Task: estimate the r2SCAN result for the (100) surface of ZrTi2N4 in Cmcm (ending in ZrTi2N4 over ZrTi2N4).
Answer: tensile surface stress τ averaged over in-plane directions 0.1 N/m

Task: estimate the r2SCAN result for HoPtGe in Pnma.
Answer: elastic stiffness C44 75.9 GPa, elastic stiffness C55 64.3 GPa and elastic stiffness C66 47.0 GPa

Q: What does r2SCAN give for TiGeO4 in Pmma (2 + 2 superlattice)?
A: The volume per atom is 11.0 Å^3/atom.

Q: What does r2SCAN give for SrRh in P6$_{3}$/mmc, #194?
A: The volume per atom is 27.3 Å^3/atom.

Q: What does PBEsol give for Au substituting for Si in orthorhombic ZnSiN2 in Pna21 (1 in 8)?
A: The energy of substitution is 9.51 eV.

Q: What does r2SCAN give for Co$_{2}$Ge$_{3}$ in C2/c, #15?
A: The largest local spin moment inside an integration sphere is 0.20 μ_B.

Task: estimate the r2SCAN result for Ca$_{2}$PdGa$_{2}$ in C2/m, #12.
Answer: Ca-3d N(E$_{F}$) per eV per Ca atom 0.39, Pd-4d N(E$_{F}$) per eV per Pd atom 0.21, Ga-4s N(E$_{F}$) per eV per Ga atom 0.042 and Ga-4p N(E$_{F}$) per eV per Ga atom 0.75

Q: What does r2SCAN give for a Ni dopant on a Zn site in Pd$_{8}$AuZn$_{2}$ in Immm, #71 (1 in 6) (remark: doubtful)?
A: The energy of substitution is 1.61 eV.

Task: estimate the r2SCAN result for W$_{2}$Ga$_{2}$Al$_{7}$ in C2/m, #12.
Answer: G-modulus 55.4 GPa, Young's modulus (Y) 144 GPa, Poisson's coefficient ν 0.30, mass per unit volume 6.56 g cm⁻³, bulk modulus 120 GPa and universal anisotropy index A^U 0.98

Q: What does r2SCAN give for BaSrMg2Si2 in P4mm?
A: The F$_{vib}$(50 K) is 32 meV per atom, the F$_{vib}$(100 K) is 28 meV per atom, the F$_{vib}$(200 K) is 9 meV per atom, the F$_{vib}$(298 K) is -20 meV per atom, the F$_{vib}$(600 K) is -154 meV per atom and the F$_{vib}$(1000 K) is -389 meV per atom.

Task: estimate the r2SCAN result for CrMn$_{3}$As$_{4}$ in P2/m, #10.
Answer: Cr local moment 3.12 μ_B

Q: What does r2SCAN give for a (100)-oriented Li$_{3}$UO$_{4}$ surface in I4/mmm, #139 (4.4 Å film) (remark: doubtful: it includes the strain energy of another functional's geometry)?
A: The surface energy per unit area is 0.69 J/m².

Task: estimate the r2SCAN+rVV10 shifted to the HSE06 gap result for K$_{2}$CuTaS$_{4}$ in Fddd, #70.
Answer: n$_{a}$(589 nm) 2.40, refractive index at 589 nm for light polarized along b 2.22 and refractive index along the c axis at 589 nm 2.16

Task: estimate the PET-MAD-S 1.6 (machine-learned potential) result for ordered ZnS$_{0.5}$Te$_{0.5}$ in I$\bar{4}$2d, #122.
Answer: volume per atom 23.7 Å^3/atom

Q: What does r2SCAN give for SrP$_{8}$N$_{14}$ in Cmcm, #63?
A: The position of the strongest infrared absorption band is 1087 cm-1, the integrated IR intensity (strongest peak) is 3982 km/mol, the summed IR intensity ΣI_IR is 32510 km/mol and the frequency of the highest polar LO mode is 1579 cm-1.

Q: What does r2SCAN give for Na$_{3}$SbO$_{4}$ in P2/c, #13?
A: The α$_{e}$ is 2.52, the conduction-band polaron binding energy is 134 meV, the electron polaron effective mass is 0.67 m₀, the hole–LO-phonon Fröhlich coupling α$_{h}$ is 10.9 and the mean longitudinal optical phonon energy is 51 meV.